Computed values

With r2SCAN, we obtain for beta-zinc borate phosphate a hole effective mass in the ab plane of 22 m_0 and a hole effective mass along [001] of 5.6 m_0.
Calculations on AuYTe2 (space group Cm) with r2SCAN+rVV10 yield a hole effective mass at 5° from the normal to the bc plane of 0.23 m_0, a hole effective mass along b of 0.88 m_0 and a hole effective mass m_h* at 5° from [001] of 3.1 m_0.